| crystal | space group | method | net moment per formula unit [μB] |
|---|---|---|---|
| Ag2Cs2F9 | C2/m, monoclinic | r²SCAN | 0.00 |
| CaTe2 | Pnnm, orthorhombic | GGA-PBE | 0.00 |